DFT results

CuGaTeS in Cc, Mg on Ga's site, in the growth that favours it most by r²SCAN with HSE06 band edges → ΔH$_f$ (E$_F$ = E$_{VBM}$ + E$_g$/2) 0.29 eV
Al2O3 in C2/m, Fe migration by the interstitial mechanism, θ-phase, charge +1, unpaired electrons: 3 by HSE → migration energy along [0 1 0] 0.24 eV
BaPd2Sn2 in C2/m by PBEsol+DMFT → largest local d moment surviving at long times in the paramagnet 0.017 μ_B, largest equal-time local magnetic moment of any d shell 0.632 μ_B, quasiparticle mass enhancement 1.006
C$_5$H$_4$NI in Fdd2 by r²SCAN+rVV10 → nearest-neighbour bond length d(C–H) 1.08 Å, nearest-neighbour bond length d(C–N) 1.34 Å, NN C–C separation 1.39 Å, nearest-neighbour bond length d(C–I) 2.11 Å
Ag6 In1 Sr2 Zn1 in C2/m by r²SCAN → electric field gradient V$_{zz}$ at Sr 1.46 ×10²¹ V/m², EFG asymmetry parameter η at the Sr site 1, magnitude of C$_Q$(Sr) 10.8 MHz, highest zero-field quadrupole resonance frequency of the Sr nuclei 1.64 MHz, electric field gradient V$_{zz}$ at Zn -5.77 ×10²¹ V/m², EFG asymmetry parameter η at the Zn site 0.34
Al2 Au2 Mg1 in Pmmn by r²SCAN (remark: metallic, and in good metals electrons carry most of the heat) → bulk-to-shear modulus ratio 2.46, longitudinal speed of sound 4.29 km/s, transverse sound velocity 2.20 km/s, average speed of sound 2.47 km/s, Debye temp. 280 K, minimum phonon thermal conductivity 0.70 W/m·K
wurtzite InSb, Cu$_{i}$ center by a hydrogen-like model (on r²SCAN+rVV10's band mass) (remark: a hydrogen-like estimate) → defect donor level below the conduction band edge 0.00 eV, depth of the defect's deepest level from the nearer band edge 0.00 eV
Ge1 O4 Ti1 in Cmmm, temperature: 300 by Boltzmann equation in PET-MAD, on a structure that the potential relaxed and DFT didn't → directionally averaged lattice contribution to the thermal conductivity at 300 K (MLFF + BTE) 17.68 W/m·K, largest eigenvalue of the κ$_l$ tensor at 300 K (MLIP + BTE) 25.18 W/m·K, lattice contribution to the thermal conductivity at 300 K, minimized over direction (Boltzmann equation, ML interatomic potential) 12.56 W/m·K, ratio of κ$_L$ along the most conductive direction to that along the least conductive at 300 K (Boltzmann transport, ML interatomic potential) 2.00, isotopically pure mean κ$_L$ at 300 K (MLIP, BTE) 17.96 W/m·K, mode-averaged relative phonon linewidth ⟨Γ/ω⟩ (MLFF + BTE, 300 K) 2.40 %
As2 Sb3 Sc6 Se1 in C2/m by r²SCAN → worst-axis resistivity scaling figure of merit ρ$_0$ × λ 35.8 ×10⁻¹⁶ Ω m²
Cd1 Pd6 V1 in P4/mmm by r²SCAN → electric field gradient V$_{zz}$ at V 1.97 ×10²¹ V/m², EFG asymmetry parameter η at the V site 0.00, magnitude of C$_Q$(V) 2.47 MHz, highest zero-field quadrupole resonance frequency of the V nuclei 0.530 MHz, electric field gradient V$_{zz}$ at Cd 1.93 ×10²¹ V/m², EFG asymmetry parameter η at the Cd site 0.00
Ag1 Cd3 in Cmmm by SOGGA → lowest ω$_{opt}$(Γ) (< 0 if imaginary) 59.88 cm⁻¹
In2 Li1 Pd1 in Fm-3m by r²SCAN → phonon free energy F$_{ph}$(50 K) 28 meV/atom, phonon free energy F$_{ph}$(100 K) 22 meV/atom, phonon free energy F$_{ph}$(200 K) -2 meV/atom, phonon free energy F$_{ph}$(298 K) -36 meV/atom, phonon free energy F$_{ph}$(600 K) -186 meV/atom, phonon free energy F$_{ph}$(1000 K) -443 meV/atom